r2SCAN+rVV10 predicts that RbInBr6 (P1) has an electron density of states mass of 6.3 m_e, an effective density of conduction states at 300 K of 4e+20 per cm³, a distance to the next conduction band of 0.98 eV, a hole mass of 2.9 m_e, a hole density of states mass of 5.8 m_e and an effective density of valence states at 300 K of 3.5e+20 per cm³.
r2SCAN+rVV10 predicts that Tl9SmTe6 (I4/m) has an electron density of states mass of 0.37 m_e, an effective density of conduction states at 300 K of 5.7e+18 per cm³, a distance to the next conduction band of 0.46 eV, a hole mass of 0.35 m_e, a hole density of states mass of 0.35 m_e and an effective density of valence states at 300 K of 5.1e+18 per cm³.
DFT (r2SCAN) gives trigonal Cm₂O₃ (P3̄m1) an electron density of states mass of 0.53 m_e, an effective density of conduction states at 300 K of 9.6e+18 per cm³, a distance to the next conduction band of its spin of 0.13 eV, a hole mass of 3.5 m_e, a hole density of states mass of 4.7 m_e and an effective density of valence states at 300 K of 2.6e+20 per cm³.
r2SCAN+rVV10 predicts that orthorhombic BaCu₂Te₂ (Pnma) has an electron density of states mass of 1.1 m_e, an effective density of conduction states at 300 K of 3e+19 per cm³, a distance to the next conduction band of 0.00 eV, a hole mass of 0.46 m_e, a hole density of states mass of 0.58 m_e and an effective density of valence states at 300 K of 1.1e+19 per cm³.
r2SCAN+rVV10 gives rhombohedral NaTlBr₂ (R3̄m) an electron density of states mass of 1.2 m_e, an effective density of conduction states at 300 K of 3.3e+19 per cm³, a distance to the next conduction band of 2.20 eV, a hole mass of 0.76 m_e, a hole density of states mass of 0.96 m_e and an effective density of valence states at 300 K of 2.4e+19 per cm³.
DFT (r2SCAN) gives cubic perovskite cesium strontium trifluoride an electron density of states mass of 0.47 m_e, an effective density of conduction states at 300 K of 8.1e+18 per cm³, a distance to the next conduction band of 1.16 eV, a hole mass of 2.2 m_e, a hole density of states mass of 27 m_e and an effective density of valence states at 300 K of 3.5e+21 per cm³.
r2SCAN+rVV10 predicts that orthorhombic Ca₂GeTe₃ (Immm) has an electron density of states mass of 1.1 m_e, an effective density of conduction states at 300 K of 3e+19 per cm³, a distance to the next conduction band of 1.53 eV, a hole mass of 0.20 m_e, a hole density of states mass of 2.1 m_e and an effective density of valence states at 300 K of 7.7e+19 per cm³.
r2SCAN+U gives trigonal Fr₂UCl₆ (P3̄m1) an electron density of states mass of 12 m_e, an effective density of conduction states at 300 K of 9.8e+20 per cm³, a distance to the next conduction band of its spin of 0.00 eV, a distance to the conduction bottom of the other spin of 0.92 eV, a hole mass of 19 m_e and a hole density of states mass of 6.1 m_e.